DFT results

| Compound | Symmetry | Theory | Result |
|---|---|---|---|
| Rb2Sr2NpO6 | C2/m | r2SCAN+U | field gradient Vzz (Rb) -8.15 ×10²¹ V/m²; field gradient's asymmetry (Rb) 0.24; quadrupole coupling size (Rb) 26.3 MHz; highest NQR line (Rb) 13.3 MHz; field gradient Vzz (Sr) 8.95 ×10²¹ V/m²; field gradient's asymmetry (Sr) 0.17 |
| Tl2Zr(PO4)2 | P-3 | r2SCAN | field gradient Vzz (Tl) -2.81 ×10²¹ V/m²; field gradient's asymmetry (Tl) 0.00; field gradient Vzz (Zr) 0.40 ×10²¹ V/m²; field gradient's asymmetry (Zr) 0.00; quadrupole coupling size (Zr) 1.68 MHz; highest NQR line (Zr) 0.504 MHz |
| monoclinic Rb<sub>3</sub>K<sub>2</sub>TlI<sub>6</sub> | C2/m, no. 12 | r2SCAN+rVV10 | field gradient Vzz (K) 0.21 ×10²¹ V/m²; field gradient's asymmetry (K) 0.08; quadrupole coupling size (K) 0.302 MHz; highest NQR line (K) 0.151 MHz; field gradient Vzz (Tl) 1.08 ×10²¹ V/m²; field gradient's asymmetry (Tl) 0.17 |
| orthorhombic LiBaNpTe<sub>3</sub> | Cmcm, no. 63 | r2SCAN+rVV10 | field gradient Vzz (Li) -0.03 ×10²¹ V/m²; field gradient's asymmetry (Li) 0.09; quadrupole coupling size (Li) 0.029 MHz; highest NQR line (Li) 0.015 MHz; field gradient Vzz (Ba) -3.18 ×10²¹ V/m²; field gradient's asymmetry (Ba) 0.54 |
| monoclinic Rb<sub>2</sub>KPbF<sub>8</sub> | P2/m, no. 10 | r2SCAN | field gradient Vzz (Rb) -5.58 ×10²¹ V/m²; field gradient's asymmetry (Rb) 0.05; quadrupole coupling size (Rb) 18.0 MHz; highest NQR line (Rb) 9.00 MHz; field gradient Vzz (K) 3.08 ×10²¹ V/m²; field gradient's asymmetry (K) 0.96 |
| cubic CaNi<sub>7</sub>O<sub>12</sub> | Im-3, no. 204 | r2SCAN+U | field gradient Vzz (Ca) 0.00 ×10²¹ V/m²; field gradient Vzz (O) -13.6 ×10²¹ V/m²; field gradient's asymmetry (O) 0.40; quadrupole coupling size (O) 8.44 MHz; highest NQR line (O) 2.46 MHz |
| La3Mg3PdIn2 | P-62m | r2SCAN | field gradient Vzz (In) -9.54 ×10²¹ V/m²; field gradient's asymmetry (In) 0.00; quadrupole coupling size (In) 178 MHz; highest NQR line (In) 29.7 MHz |
| Cs3WF7 | P4/mbm | r2SCAN+U | field gradient Vzz (W) -29.2 ×10²¹ V/m²; field gradient's asymmetry (W) 0.02 |
| monoclinic Sc<sub>2</sub>Mn<sub>2</sub>GeSiC | Cm, no. 8 | r2SCAN | field gradient Vzz (Ge) 5.61 ×10²¹ V/m²; field gradient's asymmetry (Ge) 0.05; quadrupole coupling size (Ge) 26.6 MHz; highest NQR line (Ge) 4.43 MHz; field gradient Vzz (Si) 2.69 ×10²¹ V/m²; field gradient's asymmetry (Si) 0.08 |
| hexagonal Hf<sub>4</sub>GaC<sub>2</sub>As | P-6m2, no. 187 | r2SCAN | field gradient Vzz (Ga) -16.7 ×10²¹ V/m²; field gradient's asymmetry (Ga) 0.00; quadrupole coupling size (Ga) 69.2 MHz; highest NQR line (Ga) 34.6 MHz; field gradient Vzz (C) 0.16 ×10²¹ V/m²; field gradient's asymmetry (C) 0.00 |
| orthorhombic RhPtSn<sub>2</sub> | Pmc2<sub>1</sub>, no. 26 | r2SCAN | field gradient Vzz (Rh) -5.99 ×10²¹ V/m²; field gradient's asymmetry (Rh) 0.66 |
| monoclinic K<sub>2</sub>CeSbSe<sub>4</sub> | P2/m, no. 10 | r2SCAN+rVV10 | field gradient Vzz (Sb) -2.11 ×10²¹ V/m²; field gradient's asymmetry (Sb) 0.89; quadrupole coupling size (Sb) 27.7 MHz; highest NQR line (Sb) 7.45 MHz |
| monoclinic CsSnSbSe<sub>3</sub> | P2<sub>1</sub>/m, no. 11 | r2SCAN+rVV10 | field gradient Vzz (Cs) -7.27 ×10²¹ V/m²; field gradient's asymmetry (Cs) 0.90; quadrupole coupling size (Cs) 0.603 MHz; highest NQR line (Cs) 0.118 MHz; field gradient Vzz (Sn) -10.9 ×10²¹ V/m²; field gradient's asymmetry (Sn) 0.07 |
| tetragonal MnZrTaO<sub>6</sub> | P4<sub>2</sub>nm, no. 102 | r2SCAN+U | field gradient Vzz (Mn) -9.15 ×10²¹ V/m²; field gradient's asymmetry (Mn) 0.27; quadrupole coupling size (Mn) 73.0 MHz; highest NQR line (Mn) 21.6 MHz; field gradient Vzz (Zr) -7.78 ×10²¹ V/m²; field gradient's asymmetry (Zr) 0.21 |
| RbLiTl2Te2 | Pmc21 | r2SCAN+rVV10 | field gradient Vzz (Rb) -2.95 ×10²¹ V/m²; field gradient's asymmetry (Rb) 0.80; quadrupole coupling size (Rb) 9.54 MHz; highest NQR line (Rb) 5.25 MHz; field gradient Vzz (Li) 0.21 ×10²¹ V/m²; field gradient's asymmetry (Li) 0.01 |
| Li3NpN3 | Pm-3m | r2SCAN | field gradient Vzz (Li) 0.44 ×10²¹ V/m²; field gradient's asymmetry (Li) 0.00; quadrupole coupling size (Li) 0.429 MHz; highest NQR line (Li) 0.215 MHz; field gradient Vzz (Np) 0.00 ×10²¹ V/m²; field gradient Vzz (N) -0.44 ×10²¹ V/m² |
| monoclinic SrFePoO<sub>6</sub> | C2, no. 5 | r2SCAN+U | field gradient Vzz (Sr) -3.81 ×10²¹ V/m²; field gradient's asymmetry (Sr) 0.46; quadrupole coupling size (Sr) 28.1 MHz; highest NQR line (Sr) 4.60 MHz; field gradient Vzz (Fe) 0.51 ×10²¹ V/m²; field gradient's asymmetry (Fe) 0.20 |
| monoclinic CuAl<sub>2</sub>Se<sub>3</sub>I | Cm, no. 8 | r2SCAN+rVV10 | field gradient Vzz (Cu) 2.33 ×10²¹ V/m²; field gradient's asymmetry (Cu) 0.58; quadrupole coupling size (Cu) 12.4 MHz; highest NQR line (Cu) 6.53 MHz; field gradient Vzz (I) 41.9 ×10²¹ V/m²; field gradient's asymmetry (I) 0.88 |
| tetragonal ZrIr<sub>4</sub>Zn<sub>2</sub>Ge | P4/mmm, no. 123 | r2SCAN | field gradient Vzz (Zr) -1.76 ×10²¹ V/m²; field gradient's asymmetry (Zr) 0.00; quadrupole coupling size (Zr) 7.50 MHz; highest NQR line (Zr) 2.25 MHz; field gradient Vzz (Ge) -0.58 ×10²¹ V/m²; field gradient's asymmetry (Ge) 0.00 |
| monoclinic Ba<sub>12</sub>RhPt<sub>5</sub> | C2/m, no. 12 | r2SCAN+rVV10 | field gradient Vzz (Rh) -0.86 ×10²¹ V/m²; field gradient's asymmetry (Rh) 0.07 |
| monoclinic C<sub>6</sub>H<sub>9</sub>ClN<sub>2</sub>O<sub>6</sub>S | P2<sub>1</sub>, no. 4 | r2SCAN+rVV10 | field gradient Vzz (S) 2.65 ×10²¹ V/m²; field gradient's asymmetry (S) 0.12; quadrupole coupling size (S) 4.45 MHz; highest NQR line (S) 2.23 MHz; field gradient Vzz (Cl) 0.64 ×10²¹ V/m²; field gradient's asymmetry (Cl) 0.33 |
| Fe4Ga | I4/m | r2SCAN | field gradient Vzz (Fe) -2.21 ×10²¹ V/m²; field gradient's asymmetry (Fe) 0.88; field gradient Vzz (Ga) -0.45 ×10²¹ V/m²; field gradient's asymmetry (Ga) 0.00; quadrupole coupling size (Ga) 1.85 MHz; highest NQR line (Ga) 0.923 MHz |
| orthorhombic Na<sub>4</sub>Ra<sub>3</sub>Sb<sub>4</sub> | Immm, no. 71 | r2SCAN+rVV10 | field gradient Vzz (Na) -0.30 ×10²¹ V/m²; field gradient's asymmetry (Na) 0.80; quadrupole coupling size (Na) 0.745 MHz; highest NQR line (Na) 0.411 MHz |
| monoclinic Pd<sub>4</sub>Cu<sub>5</sub>As | C2/m, no. 12 | r2SCAN | field gradient Vzz (As) 8.58 ×10²¹ V/m²; field gradient's asymmetry (As) 0.54; quadrupole coupling size (As) 64.5 MHz; highest NQR line (As) 33.8 MHz |